{"formula": "Ni3Fe2", "sg": "R-3m, #166", "xc": "MACE-MPA-0 (machine-learned potential)", "conventional cell volume (hexagonal axes, Z = 3) [Å³]": 171.9}
{"formula": "AuCa4O5", "sg": "I4/m, #87", "xc": "DFT (r2SCAN)", "conventional cell volume [Å³]": 274.0, "number of formula units Z": 2}
{"formula": "lanthanum aluminum oxide", "sg": "P3m1, #156", "xc": "MACE-MPA-0 (machine-learned potential)", "remark": "doubtful: it relaxed to a cell whose proportions differ from the given one's by over 8%", "cell volume (5 atoms) [Å³]": 69.20}
{"formula": "BaS2", "sg": "C2/c", "xc": "DFT (PBEsol)", "unit-cell volume (Z = 4) [Å³]": 338.9, "volume per atom [Å³]": 28.24}
{"formula": "PtAl3La4Ge4", "sg": "C2, #5", "xc": "DFT (PBEsol)", "unit-cell volume [Å³]": 549.3, "number of formula units Z": 2}
{"formula": "ZrSiGe", "sg": "Pm", "xc": "DFT (PBEsol)", "cell volume V (6 atoms) [Å³]": 102.1, "volume per atom [Å³]": 17.02}
{"formula": "SnSi3O8", "sg": "P2/m, #10", "xc": "DFT (r2SCAN)", "unit cell volume [Å³]": 105.7, "number of formula units Z": 1}
{"formula": "HfPbSi3O9", "sg": "P-6c2, #188", "xc": "BLYP", "conventional cell volume [Å³]": 404.6, "number of atoms in the cell": 28}
{"formula": "HfCuCsSe3", "sg": "Cmcm, #63", "xc": "hybrid DFT (HSE06)", "unit cell volume (Z = 4) [Å³]": 647.0}
{"formula": "AlNa3H4I2", "sg": "Cmcm, #63", "xc": "DFT (PBE)", "unit-cell volume [Å³]": 1120, "number of atoms in the cell": 40}
{"formula": "AlTl2La3", "sg": "C2/m, #12", "xc": "DFT (r2SCAN)", "volume of the unit cell (12 atoms) [Å³]": 364.2, "volume per atom [Å³]": 30.35}
{"formula": "MgZnSi2O6", "sg": "R3", "xc": "DFT (r2SCAN)", "volume of the conventional unit cell (hexagonal axes) [Å³]": 265.8, "number of formula units Z": 3}
{"formula": "InCu2LaO4", "sg": "P-3m1, #164", "xc": "DFT (r2SCAN)", "cell volume [Å³]": 128.2, "number of formula units Z": 1}
{"formula": "MnTi7HfB18", "sg": "C2, #5", "xc": "DFT (r2SCAN)", "unit-cell volume (54 atoms) [Å³]": 467.6}
{"formula": "RhCa3Sr", "sg": "P-1, #2", "xc": "r2SCAN+SOC", "unit cell volume [Å³]": 360.3, "number of atoms in the cell": 10, "volume per atom [Å³]": 36.03}
{"formula": "Ag2K2SeTe", "sg": "P4mm, #99", "xc": "DFT (PBEsol)", "volume of the unit cell [Å³]": 163.4, "number of formula units Z": 1, "volume per atom [Å³]": 27.24}
{"formula": "GaIn3", "sg": "Pm-3m, #221", "xc": "BEEF-vdW", "volume of the conventional unit cell [Å³]": 106.0, "number of formula units Z": 1, "volume per atom [Å³]": 26.51}
{"formula": "Co2Ru3", "sg": "I4/mmm, #139", "xc": "DFT (PBEsol)", "unit cell volume (10 atoms) [Å³]": 121.7, "volume per atom [Å³]": 12.17}
{"formula": "PtMo", "sg": "Pmma, #51", "xc": "HSE12s", "cell volume [Å³]": 59.22, "number of atoms in the cell": 4, "volume per atom [Å³]": 14.80}
{"formula": "Pt2PdTe3Se3", "sg": "R3, #146", "xc": "optB88-vdW", "unit cell volume (hexagonal axes, 27 atoms) [Å³]": 647.6, "volume per atom [Å³]": 23.99}
{"formula": "Ag3GdP2S8", "sg": "C2/c, #15", "xc": "DFT (r2SCAN)", "cell volume V [Å³]": 1255, "number of formula units Z": 4, "volume per atom [Å³]": 22.41}
{"formula": "Lu2BeO4", "sg": "I4/mmm", "xc": "DFT (r2SCAN)", "conventional cell volume [Å³]": 137.8, "number of atoms in the cell": 14}
{"formula": "Sr6PtC2N7", "sg": "P21212, #18", "xc": "DFT (r2SCAN)", "conventional cell volume [Å³]": 562.2, "number of formula units Z": 2}
{"formula": "Zn2Fe4HfGe", "sg": "P4/mmm, #123", "xc": "DFT (PBEsol)", "remark": "doubtful: it relaxed to a cell whose proportions differ from the given one's by over 8%", "unit-cell volume [Å³]": 99.03, "number of atoms in the cell": 8}